DFT results

MnRh4 (I4/m, no. 87) | r²SCAN | log moment slope with log volume: 0.76 | hydrostatic bulk modulus: 229 GPa
Co3O5F (P2/m, no. 10) | r2SCAN+U | log moment slope with log volume: 2.58 | hydrostatic bulk modulus: 193 GPa
NiCrTeO6 (P-31c) | r2SCAN+U | log moment slope with log volume: 0.20 | hydrostatic bulk modulus: 148 GPa
YFeCoSi2 (I-4m2, no. 119) | r²SCAN | log moment slope with log volume: 17.4 | hydrostatic bulk modulus: 118 GPa
Sr5P3 (P63/mcm) | r2SCAN+rVV10 | log moment slope with log volume: -0.08 | hydrostatic bulk modulus: 38.4 GPa
Ti2FeNiIr2In2 (P-4m2, no. 115) | r²SCAN | log moment slope with log volume: 1.75 | hydrostatic bulk modulus: 182 GPa
HfTiRh2 (P4/mmm) | r²SCAN | log moment slope with log volume: 20.4 | hydrostatic bulk modulus: 193 GPa
CrMnRhZn (F-43m) | r²SCAN | log moment slope with log volume: 0.63 | hydrostatic bulk modulus: 138 GPa
Fe2Ga2S5 (P-3m1, no. 164) | r2SCAN+rVV10 | log moment slope with log volume: 0.12 | hydrostatic bulk modulus: 44.5 GPa
CeCoSi2 (Cmcm, no. 63) | r²SCAN | log moment slope with log volume: 18.5 | hydrostatic bulk modulus: 115 GPa
K2CuF4 (potassium tetrafluorocuprate(II)) (I4/mmm, no. 139) | r²SCAN | log moment slope with log volume: -0.05 | hydrostatic bulk modulus: 47.6 GPa; vs measured: K2CuF4 (tetragonal): bulk modulus 37.63 GPa (298 K, adiabatic, Hill average of measured single-crystal constants, Brillouin scattering)
Ni2Pd3Au (P4/mmm) | r²SCAN | log moment slope with log volume: 0.41 | hydrostatic bulk modulus: 180 GPa
Nb2Fe3Zn (R-3m, no. 166) | r²SCAN | log moment slope with log volume: 1.48 | hydrostatic bulk modulus: 167 GPa
Sc6Rh2In (Immm, no. 71) | r²SCAN | log moment slope with log volume: -2.21 | hydrostatic bulk modulus: 81.5 GPa
Pr3Co11B4 (P6/mmm, no. 191) | r²SCAN (remark: 4f moments left out) | log moment slope with log volume: 1.78 | hydrostatic bulk modulus: 163 GPa
La5Si2Bi (I4/mcm, no. 140) | r²SCAN | log moment slope with log volume: 0.89 | hydrostatic bulk modulus: 48.3 GPa
CrPd6Pt2 (P-1, no. 2) | r²SCAN | log moment slope with log volume: 0.77 | hydrostatic bulk modulus: 195 GPa
BaCoRhAs2 (I-4m2, no. 119) | r²SCAN | log moment slope with log volume: 1.22 | hydrostatic bulk modulus: 71.7 GPa
Sr3ZrV2O9 (C2, no. 5) | r2SCAN+U | log moment slope with log volume: 0.68 | hydrostatic bulk modulus: 164 GPa
La6AuIn2 (P-62m) | r²SCAN | log moment slope with log volume: 3.77 | hydrostatic bulk modulus: 36.1 GPa
CrV2Te3Se (Cm, no. 8) | r²SCAN | log moment slope with log volume: 0.32 | hydrostatic bulk modulus: 60.5 GPa
Ce2PdIn8 (P4/mmm) | r²SCAN | log moment slope with log volume: 0.65 | hydrostatic bulk modulus: 62.6 GPa
Ti3Al5 (P4/mmm, no. 123) | r²SCAN | log moment slope with log volume: 5.02 | hydrostatic bulk modulus: 116 GPa
V2MoCr (R-3m, no. 166) | r²SCAN | log moment slope with log volume: 9.01 | hydrostatic bulk modulus: 144 GPa